MgNi4Cu (space group No. 216)
functional: r²SCAN
plasma frequency: 4.48 eV
rms Fermi velocity: 3.93 ×10⁵ m/s
resistivity times mean free path: 10.5 ×10⁻¹⁶ Ω m²
spin polarisation of current: 8 %

Ni3Ir2Ga3 (space group No. 65)
functional: r²SCAN
plasma frequency: 3.72 eV
rms Fermi velocity: 3.75 ×10⁵ m/s
resistivity times mean free path: 14.6 ×10⁻¹⁶ Ω m²
lowest plasma frequency: 3.29 eV
highest plasma frequency: 3.94 eV
resistivity times mean free path along best axis: 12.4 ×10⁻¹⁶ Ω m²

La3ZrAs4 (space group No. 65)
functional: r2SCAN+rVV10
plasma frequency: 3.44 eV
rms Fermi velocity: 6.75 ×10⁵ m/s
resistivity times mean free path: 28.3 ×10⁻¹⁶ Ω m²
lowest plasma frequency: 3.36 eV
highest plasma frequency: 3.52 eV
resistivity times mean free path along best axis: 27.4 ×10⁻¹⁶ Ω m²

V2Cr3Si3 (space group No. 72)
functional: r²SCAN
plasma frequency: 1.42 eV
rms Fermi velocity: 1.29 ×10⁵ m/s
resistivity times mean free path: 34.5 ×10⁻¹⁶ Ω m²
lowest plasma frequency: 1.35 eV
highest plasma frequency: 1.51 eV
resistivity times mean free path along best axis: 33.3 ×10⁻¹⁶ Ω m²

ordered AgGa0.25Al0.75 (space group No. 12)
functional: r²SCAN
plasma frequency: 7.44 eV
rms Fermi velocity: 10.6 ×10⁵ m/s
resistivity times mean free path: 9.78 ×10⁻¹⁶ Ω m²
lowest plasma frequency: 6.30 eV
highest plasma frequency: 8.15 eV
resistivity times mean free path along best axis: 8.20 ×10⁻¹⁶ Ω m²

MgHf8 (space group No. 139)
functional: r²SCAN
plasma frequency: 2.52 eV
rms Fermi velocity: 2.89 ×10⁵ m/s
resistivity times mean free path: 24.2 ×10⁻¹⁶ Ω m²
lowest plasma frequency: 2.20 eV
highest plasma frequency: 2.67 eV
resistivity times mean free path along best axis: 22.3 ×10⁻¹⁶ Ω m²

ScCoSn4 (space group I4/mcm)
functional: r²SCAN
plasma frequency: 2.71 eV
rms Fermi velocity: 3.90 ×10⁵ m/s
resistivity times mean free path: 28.4 ×10⁻¹⁶ Ω m²
lowest plasma frequency: 2.69 eV
highest plasma frequency: 2.76 eV
resistivity times mean free path along best axis: 27.0 ×10⁻¹⁶ Ω m²

Ti3Ir (space group No. 225)
functional: r²SCAN
plasma frequency: 2.72 eV
rms Fermi velocity: 2.76 ×10⁵ m/s
resistivity times mean free path: 20.8 ×10⁻¹⁶ Ω m²

InCr2V2Te8 (space group No. 44)
functional: r2SCAN+rVV10
plasma frequency: 0.44 eV
rms Fermi velocity: 1.25 ×10⁵ m/s
resistivity times mean free path: 357 ×10⁻¹⁶ Ω m²
lowest plasma frequency: 0.38 eV
highest plasma frequency: 0.52 eV
resistivity times mean free path along best axis: 242 ×10⁻¹⁶ Ω m²

ordered SrSn0.25Si0.75 (space group No. 25)
functional: r²SCAN
plasma frequency: 2.24 eV
rms Fermi velocity: 4.18 ×10⁵ m/s
resistivity times mean free path: 44.7 ×10⁻¹⁶ Ω m²
lowest plasma frequency: 1.05 eV
highest plasma frequency: 2.99 eV
resistivity times mean free path along best axis: 25.9 ×10⁻¹⁶ Ω m²

Nb2MoRh (space group No. 123)
functional: r²SCAN
plasma frequency: 5.14 eV
rms Fermi velocity: 4.62 ×10⁵ m/s
resistivity times mean free path: 9.23 ×10⁻¹⁶ Ω m²
lowest plasma frequency: 5.10 eV
highest plasma frequency: 5.15 eV
resistivity times mean free path along best axis: 8.96 ×10⁻¹⁶ Ω m²

Hf4W2C3P3 (space group C2/c)
functional: r²SCAN
plasma frequency: 2.89 eV
rms Fermi velocity: 4.27 ×10⁵ m/s
resistivity times mean free path: 26.4 ×10⁻¹⁶ Ω m²
lowest plasma frequency: 2.52 eV
highest plasma frequency: 3.18 eV
resistivity times mean free path along best axis: 22.0 ×10⁻¹⁶ Ω m²